DFT results

LiBeSb in P6_3mc, #186 by r2SCAN → unit-cell volume (6 atoms) 101.5 Å³, volume per atom 16.92 Å³
(AsCl4)(AsF6) in P4/n, #85 by r2SCAN+D4 → unit-cell volume 456.2 Å³, number of atoms in the cell 24, volume per atom 19.01 Å³
Cd2SSe in I212121 by LDA → unit-cell volume 829.0 Å³, number of atoms in the cell 32, volume per atom 25.91 Å³
CaSrZnBi2 in Cmc2_1, #36 by PET-OMat-S+D3(BJ) (machine-learned potential) → unit-cell volume 626.2 Å³, number of atoms in the cell 20
Cs2Te3 in Cmc2_1, #36 by LDA → unit-cell volume 800.7 Å³, number of formula units Z 4
Ag2PdO2 in Cmmm by HSE06 → unit-cell volume 208.2 Å³, number of atoms in the cell 10, volume per atom 20.82 Å³
BaYbPI in R3m, #160 by PBE → unit-cell volume (hexagonal axes) 418.7 Å³, number of atoms in the cell 12, volume per atom 34.90 Å³
ZrTi3H4 in Cmmm, #65 by r2SCAN → unit-cell volume 171.5 Å³, number of atoms in the cell 16
La6In2B in Fm-3m, #225 by r2SCAN → unit-cell volume 1130 Å³, number of atoms in the cell 36
Sc4TiVNi6 in C2/m by HSE06 → unit-cell volume 356.6 Å³, number of formula units Z 2
rock-salt EuSe in Fm-3m by B3LYP → unit-cell volume 249.9 Å³, number of formula units Z 4
VRuCoAg in Pmmm by r2SCAN (remark: doubtful) → unit-cell volume 55.34 Å³, number of atoms in the cell 4
LiCuAl2S4 in P-4m2, #115 by HSE06 → unit-cell volume (Z = 1) 152.5 Å³
Ba3Ti2O3S4 in P6_3, #173 by r2SCAN → unit-cell volume (24 atoms) 552.2 Å³
PbSb in P6/mmm by PBEsol → unit-cell volume 58.97 Å³, number of atoms in the cell 2
Ag3MnF7 in Cm by PET-OMat-S (machine-learned potential) → unit-cell volume 329.1 Å³, number of formula units Z 2, volume per atom 14.96 Å³
LiVRuSi in F-43m by PBEsol → unit-cell volume (Z = 4) 194.8 Å³
Cs2AcLaSeS3 in Pm, #6 by r2SCAN → unit-cell volume (8 atoms) 280.0 Å³
Ti2NbGe3 in P-6m2, #187 by MACE-MPA-0 (machine-learned potential) → unit-cell volume (6 atoms) 98.61 Å³, volume per atom 16.43 Å³
Ca5Ga2As4 in Cmce, #64 by PET-OMat-S (machine-learned potential) → unit-cell volume (44 atoms) 1316 Å³
CSi11 in P3m1, #156 by GFN1-xTB (tight binding) → unit-cell volume (12 atoms) 242.1 Å³
TiAu2Cd in Fm-3m, #225 by PBE → unit-cell volume (Z = 4) 289.6 Å³, volume per atom 18.10 Å³
C13H9N2O3ReS in P-1, #2 by r2SCAN+rVV10 → unit-cell volume 661.2 Å³, number of formula units Z 2
InGaAs2 in P3m1, #156 by PBE → unit-cell volume 106.7 Å³, number of formula units Z 1